First-principles data

monoclinic Mg2NbN3 in C2/c, tungsten replacing niobium (WNb); HSE06 hybrid DFT (remark: further charges may be stable); transition level above valence band (+1/0): 1.98 eV; transition level below conduction band (+1/0): 0.33 eV
monoclinic AlICl6 in P21, titanium replacing aluminum (TiAl); r²SCAN+rVV10 with HSE06 band edges; transition level above valence band (+1/-1): 1.58 eV; transition level below conduction band (+1/-1): 1.84 eV
rhombohedral sodium metathioborate in R-3c, fluorine replacing sulfur (FS), site 18e at 0.24 0 0.25; r²SCAN with HSE06 band edges; transition level above valence band (+1/0): 2.52 eV; transition level below conduction band (+1/0): 0.98 eV
Cs2Sn(NH2)6 in P-3, N vacancy; DD-RSH-CAM; transition level above valence band (+1/0): 4.52 eV; transition level below conduction band (+1/0): 1.45 eV; transition level above valence band (0/-1): 4.69 eV; transition level below conduction band (0/-1): 1.28 eV